r2SCAN with HSE06's shift run on amorphous Sb40Se60 (remark: a learned potential made the glass) finished: refractive index (1550 nm) = 3.295
r2SCAN with HSE06's shift run on amorphous As₄₅Ge₂₅Se₃₀ (remark: a learned potential made the glass) finished: refractive index (1550 nm) = 3.588
r2SCAN with HSE06's shift run on amorphous As₃₂Ge₁₉S₂₈Te₂₁ (remark: a learned potential made the glass) finished: refractive index (1550 nm) = 3.191
r2SCAN with HSE06's shift run on amorphous As₂₈Se₅₇Te₁₅ (remark: a learned potential made the glass) finished: refractive index (1550 nm) = 3.092